Simulation summary

| Crystal | Space group | Functional | E_above_hull [meV atom⁻¹] | Crystal binding energy relative to isolated atoms [eV/atom] | N(E$_{F}$) [per eV per atom] | Band value of the electronic specific heat coefficient [mJ/(mol K²)] | Mass per unit volume [g/cc] |
|---|---|---|---|---|---|---|---|
| BaGaSrZn | No. 160 | r²SCAN+rVV10 | 15 | 2.56 | 0.52 | 4.92 | 4.14 |